Calculated properties

| Formula | Space group | Method | Total magnetic moment per atom [μB/atom] |
|---|---|---|---|
| BaGaF5 | P2_12_12_1, no. 19 | r²SCAN | 0.0 |